DFT results

Pt3Cu4Zn (Immm) by DFT-r2SCAN → mean Bader charge (Pt) -0.58 e, mean Bader charge (Cu) 0.26 e, mean Bader charge (Zn) 0.69 e